DFT results

* Y4GaSi3 (Cm): PET-OMat-S (machine-learned potential) conventional cell volume 356.1 Å³, number of atoms in the cell 16